r²SCAN+U gives PdTa₁₂Mo₁₁O₄₈ (Fmm2) a volume of the conventional unit cell (Z = 4) of 3459 Å³ and a volume per atom of 12.01 Å³.
PET-OMat-S (machine-learned potential) gives Au₅Al (P4/mmm) (remark: doubtful: it relaxed to a cell whose proportions differ from the given one's by over 8%) a volume of the conventional unit cell of 105.7 Å³ and a number of atoms in the cell of 6.
PBE+U gives K₆Mn₂O₅ (P4₂/mnm) a volume of the conventional unit cell of 573.8 Å³, a number of atoms in the cell of 26 and a volume per atom of 22.07 Å³.
DFT (r2SCAN) gives La₃Pt₃InGa₂ (Amm2) a volume of the conventional unit cell of 405.1 Å³ and a number of formula units Z of 2.
DFT (r2SCAN) gives AcVO₄ (I4₁/a) a volume of the conventional unit cell of 346.8 Å³ and a number of atoms in the cell of 24.
hybrid DFT (HSE06) predicts that In2AsP (Pmn21) has a volume of the conventional unit cell (8 atoms) of 216.3 Å³ and a volume per atom of 27.04 Å³.
DFT (PBEsol) gives BaSiSb₂O₈ (C2/m) a volume of the conventional unit cell (24 atoms) of 346.6 Å³.
DFT (r2SCAN) predicts that CsRh(SO₄)₂ (P3̄) has a volume of the conventional unit cell (Z = 1) of 179.0 Å³.
r²SCAN+D3(BJ) gives Y2InGaN4 (Amm2) a volume of the conventional unit cell (16 atoms) of 249.6 Å³ and a volume per atom of 15.60 Å³.
PET-OMAD-S+D3(BJ) (machine-learned potential) predicts that InSbSeTe₂ (R3m) has a volume of the conventional unit cell (hexagonal axes, 15 atoms) of 407.0 Å³.
r²SCAN+D3 predicts that Co₃O₄ (Fd3̄m) (remark: D3 may have made this false) has a volume of the conventional unit cell of 516.9 Å³, a number of formula units Z of 8 and a volume per atom of 9.230 Å³.
hybrid DFT (HSE06) gives Mg₂V₂O₇ (C2/m) a volume of the conventional unit cell of 265.1 Å³ and a number of formula units Z of 2.
DFT (r2SCAN) predicts that Fe₃CoAl₄ (P1) has a volume of the conventional unit cell (8 atoms) of 100.6 Å³ and a volume per atom of 12.57 Å³.
DFT (r2SCAN) predicts that NaTaSO2 (P4/mmm) has a volume of the conventional unit cell of 76.53 Å³ and a number of formula units Z of 1.
EAM (force field) gives CuW₃ (Fm3̄m) a volume of the conventional unit cell of 245.3 Å³ and a number of atoms in the cell of 16.
PET-OMAD-S (machine-learned potential) gives Au₂GaAlO₄ (Pmma) a volume of the conventional unit cell (16 atoms) of 184.0 Å³.
revTPSS gives Ti₃PbO (Cmcm) a volume of the conventional unit cell (20 atoms) of 305.0 Å³.
DFT (LDA) predicts that MgIn2S4 (R-3m) has a volume of the conventional unit cell (hexagonal axes) of 483.6 Å³ and a number of formula units Z of 3.
PET-OMat-S (machine-learned potential) gives K₄Na₄AsPCl₂ (Pm) a volume of the conventional unit cell of 371.5 Å³ and a number of formula units Z of 1.
MACE-MPA-0 (machine-learned potential) predicts that Co₂PtNi (Cmmm) has a volume of the conventional unit cell (Z = 2) of 99.08 Å³.
PET-OMat-S (machine-learned potential) gives Li₂MgCl₄ (Cmmm) a volume of the conventional unit cell of 280.4 Å³, a number of atoms in the cell of 14 and a volume per atom of 20.03 Å³.
r²SCAN+rVV10 predicts that Cs2SrH4 (I4/mmm) has a volume of the conventional unit cell of 357.4 Å³ and a number of formula units Z of 2.
rev-vdW-DF2 gives Si₃C₂ (R3m) a volume of the conventional unit cell (hexagonal axes, Z = 6) of 358.2 Å³.
MACE-MPA-0 (machine-learned potential) predicts that NpAl₂ (Fd3̄m) has a volume of the conventional unit cell of 462.0 Å³ and a number of atoms in the cell of 24.
PET-OMat-S (machine-learned potential) predicts that YGa₂N₃ (Cmc2₁) has a volume of the conventional unit cell of 324.9 Å³ and a number of atoms in the cell of 24.
DFT (PBEsol) gives chalcopyrite CuAlTe₂ a volume of the conventional unit cell (Z = 4) of 430.5 Å³.
SevenNet-0 (machine-learned potential) predicts that LaGa₂ (P6/mmm) has a volume of the conventional unit cell (Z = 1) of 72.28 Å³.
DFT (r2SCAN) predicts that CsPb2Nb3O10 (Pmc21) has a volume of the conventional unit cell (32 atoms) of 487.0 Å³.
r²SCAN+rVV10 predicts that Y₄As₂Se₃ (Immm) has a volume of the conventional unit cell (Z = 2) of 481.0 Å³.
PET-OMat-S (machine-learned potential) gives MgAgAsO₄ (Cmcm) a volume of the conventional unit cell (Z = 4) of 352.3 Å³.
SevenNet-l3i5 (machine-learned potential) gives Ta5Cr (Cmmm) a volume of the conventional unit cell (12 atoms) of 209.7 Å³ and a volume per atom of 17.48 Å³.
HSE06+D3(BJ) predicts that GaBr₂ (C2/m) has a volume of the conventional unit cell of 374.3 Å³ and a number of atoms in the cell of 12.